{"formula": "SrCaHgF6", "sg": "Imm2", "xc": "PBEsol", "formation energy [eV/atom]": -3.10}
{"formula": "Ti2AlSi2", "sg": "P4/mbm", "xc": "r2SCAN", "log moment slope with log volume": 2.05, "hydrostatic bulk modulus [GPa]": 142}
{"formula": "RbKGeSe2S", "sg": "C2/m", "xc": "r2SCAN+rVV10 shifted to the HSE06 gap", "theoretical onset above band gap [eV]": 0.59, "onset of direct absorption at 10 per μm [eV]": 3.53, "direct absorption at 589 nm [per μm]": 0.00, "efficiency of an ideal solar cell 0.5 μm thick by direct absorption [%]": 6.1}
{"formula": "SrPuH2Cl8", "sg": "C2/m", "xc": "r2SCAN+rVV10", "other spins edge below the valence band top [eV]": 0.52, "other spins edge above the conduction band bottom [eV]": 1.00}
{"formula": "hexagonal vanadium diboride", "xc": "rVV10", "lattice constant a [Å]": 2.997, "lattice constant c [Å]": 3.041, "measured": "a = 3, c = 3.1 Å (hexagonal)"}
{"formula": "Hg3SnTe2F6", "sg": "P-3m1", "xc": "r2SCAN+rVV10", "volume [Å³/atom]": 21.0}
{"formula": "WFeSn", "sg": "F-43m", "xc": "r2SCAN", "energy above hull [meV/atom]": 326, "cohesive energy [eV/atom]": 4.97, "density [g/cm³]": 11.93, "formation energy with spin-orbit coupling [eV/atom]": 0.343}
{"formula": "Rh2UO6", "sg": "P4_2/mnm", "case": "holes", "xc": "HSE06 + SOC", "Seebeck coefficient at 600 K (doping 1e+18 per cm³) [μV/K]": 776, "Seebeck coefficient at 600 K (doping 1e+19 per cm³) [μV/K]": 577, "Seebeck coefficient at 600 K (doping 1e+20 per cm³) [μV/K]": 380, "Seebeck coefficient at 600 K (doping 1e+21 per cm³) [μV/K]": 187}
{"formula": "β-molybdenum monoboride", "case": "for T = 600 K", "xc": "r2SCAN", "frequency below which heat is carried (50%) [cm-1]": 156, "frequency below which heat is carried (90%) [cm-1]": 202}
{"formula": "Hf2AgN", "sg": "Cmcm", "case": "(001)-oriented surface", "xc": "r2SCAN", "surface energy [J/m2]": 1.72}
{"formula": "CZTSe (Cu2ZnSnSe4)", "sg": "I-42m", "case": "under uniaxial strain of -0.8% in the [110] direction", "xc": "PET-OMAD-S (machine-learned potential)", "lowest optical phonon at the zone centre (negative if imaginary) [cm⁻¹]": 58.77}
{"formula": "Na2S2O6", "sg": "P-31m", "xc": "r2SCAN", "mean Bader charge (Na) [e]": 0.90, "mean Bader charge (S) [e]": 3.32, "mean Bader charge (O) [e]": -1.41}
{"formula": "Mg3Ag12Zn", "sg": "P4/mmm", "xc": "r2SCAN", "colour CIELAB (L*)": 95, "colour CIELAB (a*)": -1, "colour CIELAB (b*)": 27, "colour CIELAB (C*)": 27}
{"formula": "MgHfZn4", "sg": "P6/mmm", "case": "(0001)-oriented surface, top layer 2 Zn, then Hf", "xc": "r2SCAN", "work function [eV]": 4.57}
{"formula": "monoclinic lanthanum tantalate", "case": "Hf at the La position (HfLa), site fraction 1/4", "xc": "WC", "remark": "doubtful: it includes the strain energy of another functional's geometry", "substitution energy [eV]": 1.94}
{"formula": "Zr3AlC2 MAX phase", "sg": "P63/mmc", "case": "Mg substituting for Al, 1 in 6", "xc": "HSE06", "substitution energy [eV]": 1.14}
{"formula": "Ba3Si6O9N4", "sg": "P3", "case": "neutral N vacancy (VN), Wyckoff 3d, x = 0.43, y = 0.29, z = 0.63, nitrogen-rich growth conditions", "xc": "r2SCAN", "formation energy [eV]": 5.71}
{"formula": "monoclinic aluminum niobate", "sg": "C2/m", "case": "gap: HSE06, wavelength: 589, thickness: 500", "xc": "r2SCAN", "theoretical Kane energy of the transition across the least direct gap [eV]": 0.41}
{"formula": "Ba2SrWO6", "sg": "Fm-3m", "xc": "r2SCAN", "theoretical least direct gap [eV]": 3.31, "theoretical band gap with spin-orbit coupling [eV]": 3.24}
{"formula": "I4mm Pb2ZrTiO6(100) [perovskite (110)] on Pnma LaLuO3(100)", "xc": "r2SCAN+rVV10", "shortest distance across [Å]": 1.98}
{"formula": "CaLaCuTe3", "sg": "Cmcm", "xc": "r2SCAN+rVV10", "mean Bader basin volume (Ca) [Å³]": 15.6, "mean Bader basin volume (La) [Å³]": 22.7, "mean Bader basin volume (Cu) [Å³]": 16.7, "mean Bader basin volume (Te) [Å³]": 42.1}
{"formula": "Au2(SeO3)2(SeO4)", "sg": "Cmc21", "xc": "HSE06+D3", "theoretical least direct gap [eV]": 2.89, "density [g/cm³]": 5.98, "energy above competing phases [meV/atom]": 24}
{"formula": "TiC(100) [Fm-3m]/Sc2O3(100) [Ia-3] stack", "xc": "r2SCAN+rVV10", "shortest distance across [Å]": 1.40, "interface dipole [eV]": 1.10}
{"formula": "KGdP4O12", "sg": "C2/c", "case": "155Gd Mössbauer spectroscopy", "xc": "r2SCAN", "isomer shift against a source in SmPd3 (Gd) [mm/s]": 0.61, "quadrupole coupling (Gd) [mm/s]": -1.86, "field gradient Vzz (Gd) [×10²¹ V/m²]": -4.23, "field gradient's asymmetry (Gd)": 0.96}
{"formula": "TlLu3V4O16", "sg": "P-4m2", "xc": "r2SCAN", "density [g/cm³]": 6.39, "energy above competing phases [meV/atom]": 14, "cohesive energy [eV/atom]": 6.15}
{"formula": "RbK(BF4)2", "sg": "R-3m", "xc": "r2SCAN", "mean Bader charge (Rb) [e]": 0.94, "mean Bader charge (K) [e]": 0.92, "mean Bader charge (B) [e]": 2.52, "mean Bader charge (F) [e]": -0.86}
{"formula": "Pd3In2Sn3", "sg": "R-3m", "xc": "PBEsol+DMFT", "largest lasting moment of a d shell in the paramagnet [μB]": 0.013, "largest instantaneous moment of a d shell [μB]": 0.657, "mass enhancement of the quasiparticles": 1.009}
{"formula": "In2AlGaB2N6", "sg": "P1", "xc": "PET-OMat-S (machine-learned potential)", "lowest optical phonon at the zone centre (negative if imaginary) [cm⁻¹]": 110.4}
{"formula": "dinickel silicide (Ni2Si)", "sg": "Pmmn", "case": "neutral Ni vacancy (VNi) (12-fold site), 36-atom host supercell", "xc": "PBEsol+DMFT", "largest lasting moment of a d shell in the paramagnet [μB]": 0.058, "largest instantaneous moment of a d shell [μB]": 0.982}
{"formula": "SrAu2GeSe4", "sg": "I222", "xc": "HSE06 + SOC", "undoped Seebeck coefficient with scattering by density of states (600 K) [μV/K]": -26, "undoped Seebeck coefficient with scattering by density of states (900 K) [μV/K]": 51}
{"formula": "Pd2In2Sn", "sg": "Pmmn", "xc": "r2SCAN", "electrons per atom (filled shells, Pd 4d)": 9.4, "band centre from the Fermi level (filled shells, Pd 4d) [eV]": -3.50, "electrons per atom (filled shells, In 5s)": 1.1, "band centre from the Fermi level (filled shells, In 5s) [eV]": -5.95, "electrons per atom (filled shells, In 5p)": 2.0, "band centre from the Fermi level (filled shells, In 5p) [eV]": -3.52}
{"formula": "Nb2CoAl3", "sg": "P6_3/mmc", "xc": "r2SCAN", "plasma frequency [eV]": 2.27, "rms Fermi velocity [×10⁵ m/s]": 2.09, "resistivity times mean free path [×10⁻¹⁶ Ω m²]": 22.0, "lowest plasma frequency [eV]": 2.22, "highest plasma frequency [eV]": 2.37, "resistivity times mean free path along best axis [×10⁻¹⁶ Ω m²]": 21.9}